Calculated properties

When cubic CdS(100)/AlInAs2(001) [zincblende (100)], fit 4 is calculated with r²SCAN+rVV10, the shortest distance across is 2.39 Å.